- CePd2In (electronic C/T far above Neel temperature, paramagnetic state): Sommerfeld coefficient (experimental) 30 mJ/(mol K²)
- PbMo6S8 (normal state, approximate): Sommerfeld coefficient (experimental) 105 mJ/(mol K²)
- UAl2 (annealed): Sommerfeld coefficient (experimental) 142.29 mJ/(mol K²)
- Zr: Sommerfeld coefficient (experimental) 2.785 mJ/(mol K²)